DFT results

PBEsol's bands and phonons, by Fröhlich's formula run on bismuth telluride iodide [P3m1, trigonal] finished: Fröhlich parameter max(α_e, α_h) = 1.5